compound	symmetry	system	method	remark	result	experiment
InMnNb₂	P4/mmm, #123	-1.5% (001) biaxial strain	PBEsol+DMFT	-	theoretical band gap 0.00 eV	-
BLa₂Pd₆Sn	C2/m, #12	-	HISS	-	DOS within ~0.4 eV of EF 0.399 states/eV per atom	-
O₄PbZr	I4₁md, #109	electron carriers	r2SCAN + SOC	-	thermopower S with 1e+18 carriers/cm³ at 600 K -431 μV K⁻¹; thermopower S with 1e+19 carriers/cm³ at 600 K -239 μV K⁻¹; thermopower S with 1e+20 carriers/cm³ at 600 K -86 μV K⁻¹	-
AgSi₂Y₅	I4/mcm, #140	-	r2SCAN	-	density of electronic states at εF 0.61 per eV per atom	-
CaHf3N4	P63/mmc	-	G0W0 from r2SCAN	-	G0W0 electron lifetime at 2 eV 6.6 fs; electron inelastic mean free path λ at 2 eV in the G0W0 approximation 4.1 nm; electron inelastic mean free path λ at 5 eV in the G0W0 approximation 0.8 nm; τh at 2 eV (G₀W₀) 4.9 fs; G0W0 hole inelastic mean free path at 2 eV 2.4 nm	-
Ru₂Sn₇Y₃	Cmmm, #65	-	r2SCAN	-	CIE 1976 lightness 77; a* (CIELAB colour) -1; b* value 1; chroma (C*ab) 1	-
CsRbNpBr6	P-31c	-	r2SCAN+U	-	saturation magnetic polarisation Js 0.088 T	-
Li2CdSiS4	Pmn21	at 600 K	r2SCAN	-	50% thermal conductivity accumulation frequency 33 cm-1; 90% thermal conductivity accumulation frequency 111 cm-1	-
LaO₉Ta₃	Pnma, #62	-	GW (G0W0 from r2SCAN)	-	theoretical direct gap Eg^dir 4.62 eV; Z(VBM) 0.76; quasiparticle residue at the bottom of the conduction band 0.81; theoretical Eg^SOC 4.58 eV; theoretical lowest direct energy gap with spin–orbit effects 4.58 eV	LaO9Ta3 (perovskite): band gap = 3.87 eV
NdScO3	Pnma	-	r2SCAN+U	-	incompressibility 174 GPa	-
Ba₂LaSe₆Ta	R-3, #148	-	r2SCAN	-	theoretical band gap 1.05 eV	-
Cu₃Mo₂O₉	P-1, #2	-	r2SCAN	-	phonon free energy Fph(50 K) 68 meV/atom; phonon free energy Fph(100 K) 66 meV/atom; phonon free energy Fph(200 K) 54 meV/atom; phonon free energy Fph(298 K) 35 meV/atom; phonon free energy Fph(600 K) -60 meV/atom; phonon free energy Fph(1000 K) -240 meV/atom	-
I-42d MgGeAs2(001) on I-42d CdSnAs2(100)	-	-	HSE06	not checked against measurements	VBM of MgGeAs₂ relative to CdSnAs₂ -0.27 eV; CBM of MgGeAs₂ relative to CdSnAs₂ 1.07 eV	-
La2CuInS5	Cmc21	at 300 K	r2SCAN	-	lattice contribution to the thermal conductivity parallel to a 2.5 W/(m·K); lattice thermal conductivity κl in the b direction 1.7 W/(m·K); lattice thermal conductivity κl in the c direction 1.8 W/(m·K)	-
CuF₉Ni₂Rb₃	C2/m, #12	-	r2SCAN+U shifted to the HSE06 gap	-	direct optical absorption onset E_onset at 1 μm⁻¹ 4.86 eV; theoretical offset of the absorption onset above the band gap 0.53 eV; direct optical absorption onset E_onset at 10 μm⁻¹ 6.21 eV; linear absorption coefficient (direct transitions, 589 nm) 0.00 per μm; photovoltaic efficiency limit of a 0.5 μm film from direct optical transitions 0.0 %	-
Au₁₂MnPd₃	P4/mmm, #123	-	r2SCAN	-	density of electronic states at εF 0.35 per eV per atom	-
MnNi₂(111) slab	Cmmm, #65	-	r2SCAN	-	E_surf 2.30 J/m^2	-
AsLa₄Se₂Sn	P2/m, #10	-	r2SCAN+rVV10	-	n(La 5d) per atom summed over filled states 2.0; n(La 4f) per atom summed over filled states 0.2; lanthanum 4f band centre (filled states only, Fermi level at zero) -2.02 eV; n(Sn 5s) per atom summed over filled states 1.3; tin 5s band centre (filled states only, Fermi level at zero) -6.83 eV; n(Sn 5p) per atom summed over filled states 2.9	-
ordered Mo₀.₅W₀.₅SSe	Cm, #8	-	BEEF-vdW	-	V/N 21.0 Å³/atom	-
I-42d SiO2(100) on Fd-3m Gd2Ti2O7(110)	-	-	r2SCAN+rVV10	-	shortest nearest-neighbour distance across the interface 1.59 Å	-
IrCu2Zn6	P-3m1	-	r2SCAN	-	theoretical Eg^SOC 0.00 eV	-
AuCdNi₂	P4/mmm, #123	+1% [100] uniaxial strain	HSE06	-	theoretical band gap 0.00 eV	-
AuLaSSe₂Sr	Cmcm, #63	-	r2SCAN+rVV10	-	elastic modulus c44 16.1 GPa; elastic modulus c55 28.7 GPa; elastic modulus c66 33.7 GPa	-
As₄La₅Te	C2/m, #12	-	r2SCAN+rVV10	-	elastic modulus c11 111 GPa; elastic modulus c12 57.1 GPa; elastic modulus c13 41.4 GPa; elastic modulus c22 122 GPa; elastic modulus c23 29.9 GPa; elastic modulus c33 138 GPa	-